DFT results

With PET-OMAD-S (machine-learned potential), we obtain for L10 PtZn in P4/mmm (at 7.5 GPa) (remark: without LO-TO splitting) a highest optical phonon frequency at Γ of 222 1/cm.
With r2SCAN, we obtain for AlCa$_3$N$_3$ in C2/m a cell volume per atom of 14 Å³/atom.
Calculations on HfZr$_2$CN$_2$ in I4/mmm with MACE-MPA-0 (machine-learned potential) yield a compression modulus of 266 GPa.
With the study of a defect (r2SCAN+rVV10, against HSE06's band edges, with one trapped carrier's self-interaction removed), we obtain for sulfur at the chlorine position (S$_\text{Cl}$) in K$_6$SbCl$_3$ in Pmn2$_1$ a defect formation energy at mid-gap under the most favorable growth conditions of -0.04 eV.
Calculations on Mn$_2$EuB$_6$ in Immm with r2SCAN yield a cell volume per atom of 9 Å³/atom.
With PET-MAD-S 1.6+D3(BJ) (machine-learned potential), we obtain for an isolated sheet of Sn$_2$S$_3$Se in Cm (layer count 2) a cleaving energy of 0.3 J m-2.
Calculations on rock-salt NbC (biaxial ε$_∥$ = +1.6%, (111) plane) with PET-OMat-S (machine-learned potential) yield a wavenumber of the lowest-lying optical phonon at the Brillouin zone centre (negative if imaginary) of 466.5 1/cm.
Calculations on RuTiWTa in F$\bar{4}$3m with r2SCAN (remark: without LO-TO splitting) yield a highest optical phonon frequency at Γ of 291 1/cm.